intermetallic Fe$_{7}$Ni$_{3}$ (C2/m, no. 12), [001] axis strained by +2%, remaining dimensions unchanged
functional: MACE-MPA-0 (machine-learned potential)
strain energy: 3.365 meV per atom
axial stress under uniaxial loading (tensile positive): 4.548 GPa

PtO$_{2}$ (platinum oxide) (P6$_{3}$mc, no. 186), (0001)-plane biaxial strain: +2%, cell clamped out of plane
functional: rev-vdW-DF2
strain energy: 12.20 meV per atom
direction-averaged in-plane stress σ$_{ip}$ (positive for tension): 8.356 GPa

AlSiCN (P3m1), +2.4% biaxial strain in the (0001) plane
functional: PBEsol
strain energy: 18.56 meV per atom
direction-averaged in-plane stress σ$_{ip}$ (positive for tension): 11.48 GPa

Gd$_{3}$S$_{2}$F$_{4}$ (I4/mmm, no. 139), under uniaxial strain of -1.5% in the [001] direction
functional: PET-OMat-S (machine-learned potential)
strain energy: 1.134 meV per atom
axial stress under uniaxial loading (tensile positive): -1.349 GPa

Cs4Tl4Te4SeS (P-1), -1.5% biaxial strain in the (001) plane
functional: GAM
strain energy: 1.321 meV per atom
direction-averaged in-plane stress σ$_{ip}$ (positive for tension): -0.271 GPa

CsOsF$_{6}$ (cesium osmium fluoride) (R-3m, no. 166), under uniaxial strain of -0.5% in the [1-100] direction
functional: SevenNet-l3i5 (machine-learned potential)
strain energy: 0.045 meV per atom
axial stress under uniaxial loading (tensile positive): -0.143 GPa

TiP$_{2}$O$_{6}$F$_{2}$ (P-3m1, no. 164), biaxially strained by +1.5% in the (0001) plane
functional: rVV10
strain energy: 4.204 meV per atom
direction-averaged in-plane stress σ$_{ip}$ (positive for tension): 3.450 GPa

Cd3Hg2Se2Te3 (Cm), +1.6% biaxial strain in the (001) plane
functional: Stillinger-Weber (force field)
strain energy: 4.183 meV per atom
direction-averaged in-plane stress σ$_{ip}$ (positive for tension): 1.314 GPa

FeSbO4 (I41md), -1.2% biaxial strain in the (001) plane
functional: PBEsol
strain energy: 2.925 meV per atom
direction-averaged in-plane stress σ$_{ip}$ (positive for tension): -3.594 GPa

Zn$_{4}$SSe$_{3}$ (P3m1, no. 156), (0001)-plane biaxial strain: -1.5%, cell clamped out of plane
functional: Stillinger-Weber (force field)
strain energy: 5.387 meV per atom
direction-averaged in-plane stress σ$_{ip}$ (positive for tension): -2.768 GPa

Bi2CN2O2 (P-3m1), +2.4% biaxial strain in the (10-10) plane, other dimensions held
functional: PBEsol
strain energy: 12.03 meV per atom
direction-averaged in-plane stress σ$_{ip}$ (positive for tension): 5.248 GPa

Y$_{3}$TaO$_{7}$ (yttrium tantalum oxide) (Cmcm, no. 63), biaxially strained by -1% in the (010) plane
functional: PET-OMat-S (machine-learned potential)
strain energy: 2.632 meV per atom
direction-averaged in-plane stress σ$_{ip}$ (positive for tension): -3.192 GPa

GaAlSSe$_{2}$ (Cc, no. 9), biaxially strained by -4.5% in the (001) plane
functional: r2SCAN
strain energy: 31.24 meV per atom
direction-averaged in-plane stress σ$_{ip}$ (positive for tension): -5.219 GPa

ScBiS3 (R3c), -1.6% uniaxial strain along [1-100]
functional: PET-OMAD-S (machine-learned potential)
strain energy: 1.167 meV per atom
axial stress under uniaxial loading (tensile positive): -0.974 GPa

tetragonal BaWO$_{4}$, under uniaxial strain of -1.2% in the [001] direction
functional: PBEsol
strain energy: 0.579 meV per atom
axial stress under uniaxial loading (tensile positive): -0.702 GPa

intermetallic CuAuSn$_{8}$ (C222, no. 21), (010)-plane biaxial strain: +1.6%, cell clamped out of plane
functional: r2SCAN
strain energy: 4.933 meV per atom
direction-averaged in-plane stress σ$_{ip}$ (positive for tension): 1.952 GPa

Ca$_{5}$Se$_{4}$Te (I4/m, no. 87), biaxially strained by -3% in the (001) plane
functional: PBEsol
strain energy: 20.82 meV per atom
direction-averaged in-plane stress σ$_{ip}$ (positive for tension): -4.547 GPa

CdZn$_{4}$O$_{5}$ (cadmium zinc oxide) (Immm, no. 71), under uniaxial strain of +1.5% in the [010] direction
functional: r2SCAN
strain energy: 0.994 meV per atom
axial stress under uniaxial loading (tensile positive): 2.030 GPa

Sr$_{2}$Ca$_{2}$SbBiO (I4mm, no. 107), under uniaxial strain of +2% in the [001] direction
functional: MACE-MPA-0 (machine-learned potential)
strain energy: 2.577 meV per atom
axial stress under uniaxial loading (tensile positive): 1.410 GPa

rock-salt ZnO, under uniaxial strain of +0.75% in the [001] direction
functional: PBEsol
strain energy: 0.214 meV per atom
axial stress under uniaxial loading (tensile positive): 1.045 GPa

alpha-MgCl$_{2}$ (R-3m, no. 166), +1.8% [1-100]/[11-20] shear strain
functional: SevenNet-l3i5+D3(BJ) (machine-learned potential)
strain energy: 0.608 meV per atom
shearing stress: 0.493 GPa

alpha-cristobalite GeO$_{2}$ (P4$_{1}$2$_{1}$2, no. 92), (100)-plane biaxial strain: -1.5%, cell clamped out of plane
functional: PBEsol
strain energy: 1.078 meV per atom
direction-averaged in-plane stress σ$_{ip}$ (positive for tension): -0.797 GPa

MnGaGe (manganese gallium germanide) (P4/nmm, no. 129), under uniaxial strain of -1.6% in the [100] direction
functional: HSE06
remark: doubtful
strain energy: 1.494 meV per atom
axial stress under uniaxial loading (tensile positive): -1.742 GPa

Sc$_{7}$Ge$_{2}$Te$_{2}$ (Imm2, no. 44), under uniaxial strain of +0.75% in the [001] direction
functional: PET-MAD-S 1.6 (machine-learned potential)
strain energy: 0.337 meV per atom
axial stress under uniaxial loading (tensile positive): 0.641 GPa

Al$_{5}$AsSb$_{4}$ (R3m, no. 160), +0.75% [0001]/[11-20] shear strain
functional: MACE-MPA-0 (machine-learned potential)
strain energy: 0.114 meV per atom
shearing stress: 0.171 GPa

Ga$_{2}$S$_{3}$ (gallium sulfide) (Cm, no. 8), under uniaxial strain of +0.8% in the [001] direction
functional: MACE-MPA-0 (machine-learned potential)
strain energy: 0.169 meV per atom
axial stress under uniaxial loading (tensile positive): 0.266 GPa

stannite-type Cu$_{2}$CdGeTe$_{4}$, under uniaxial strain of -1% in the [001] direction
functional: r2SCAN
strain energy: 0.367 meV per atom
axial stress under uniaxial loading (tensile positive): -0.365 GPa

Zr$_{27}$O$_{49}$ (zirconium oxide) (P3m1, no. 156), biaxially strained by +1.6% in the (11-20) plane
functional: r2SCAN
strain energy: 6.412 meV per atom
direction-averaged in-plane stress σ$_{ip}$ (positive for tension): 5.398 GPa

MgZn3O4 (P-43m), -1.5% uniaxial strain along [001]
functional: rigid-ion Morse (force field)
strain energy: 0.316 meV per atom
axial stress under uniaxial loading (tensile positive): -0.547 GPa

wurtzite BP (P6$_{3}$mc, no. 186), under uniaxial strain of +3% in the [11-20] direction
functional: PET-OMat-S+D3(BJ) (machine-learned potential)
strain energy: 11.57 meV per atom
axial stress under uniaxial loading (tensile positive): 10.53 GPa

CdBeSSe (Pmn2$_{1}$, no. 31), (001)-plane biaxial strain: +2.4%, cell clamped out of plane
functional: SevenNet-0 (machine-learned potential)
strain energy: 10.30 meV per atom
direction-averaged in-plane stress σ$_{ip}$ (positive for tension): 3.094 GPa

YSc2InN4 (I-4m2), -2.4% biaxial strain in the (001) plane
functional: MACE-MPA-0 (machine-learned potential)
strain energy: 17.63 meV per atom
direction-averaged in-plane stress σ$_{ip}$ (positive for tension): -9.625 GPa